Calculations on CoSn(10-10) [P6/mmm]/CaZn2P2(10-11) [P-3m1] with r2SCAN+rVV10 yield a shortest distance across of 2.29 Å and an interface dipole of 0.939 eV.